Computed values

LiNH2 in Pnma, no. 62; r2SCAN+D3; magnetic moment per atom: 0.00 Bohr magnetons per atom
CsAgCd3Te4 in Cm, no. 8, no spin; r2SCAN+rVV10; cell volume per atom: 35.4 Å3/atom
Na2CdO2 in Pbcn; hybrid DFT (HSE06); calculated minimum vertical gap between the valence and conduction bands: 2.36 eV; density ρ: 4.30 g/cm³; energy relative to the most stable decomposition products: 12 meV atom⁻¹
AlGe2HTe in P3m1, no. 156; r2SCAN+rVV10; electron density-of-states effective mass: 0.13 m0; electron effective mass in the lightest direction: 0.06 m0; heaviest principal electron mass: 0.69 m0; energy separation to the next conduction band at the CBM: 1.39 eV; m*_DOS,h: 1.86 m0; hole effective mass in the lightest direction: 0.31 m0